According to r²SCAN, Mg3Zn7Al2 (R-3m) has an energy above hull of 62 meV/atom, a cohesive energy of 1.95 eV/atom, a states at Fermi level of 0.24 per eV per atom, an unenhanced Sommerfeld coefficient of 6.8 mJ/(mol K²) and a density of 4.94 g/cm³.
At the r²SCAN level, Cu3Nb14S24 (P1) shows an energy above hull of 1 meV/atom, a cohesive energy of 5.44 eV/atom, a states at Fermi level of 0.28 per eV per atom, an unenhanced Sommerfeld coefficient of 27.5 mJ/(mol K²) and a density of 5.01 g/cm³.
According to r²SCAN, cubic RuCo7 (Fm-3m, cubic) has an energy above hull of 70 meV/atom, a cohesive energy of 4.85 eV/atom, a states at Fermi level of 0.64 per eV per atom, an unenhanced Sommerfeld coefficient of 12.00 mJ/(mol K²) and a density of 9.34 g/cm³.
According to r²SCAN, Ni5Zn2Sb (I4/mmm) has an energy above hull of 27 meV/atom, a cohesive energy of 3.76 eV/atom, a states at Fermi level of 0.52 per eV per atom, an unenhanced Sommerfeld coefficient of 9.84 mJ/(mol K²), a density of 9.38 g/cm³ and a formation energy with spin-orbit coupling of -0.162 eV/atom.